First-principles data

- Sr$_2$GaTaO$_6$ (strontium gallium tantalum oxide) (space group I4/m, tetragonal): harmonic phonons in HSE06 (as a correction to r²SCAN's) vibrational contribution to the entropy at T = 298 K at the HSE06 level 226 J/(mol K), C$_V$ (298 K, harmonic, HSE06) 200 J/(mol K), high-to-low edge ratio of the lowest-lying vibrational band gap with the HSE06 hybrid functional (1 for a gapless spectrum) 1.07, HSE06 hybrid-functional frequency of the top Gamma-point mode excluding the LO shift 864 cm-1, largest imaginary phonon frequency (HSE06, given as negative, 0 if none) 0 cm-1, lowest zone-center optical phonon frequency (HSE06, imaginary shown as negative) 2 cm-1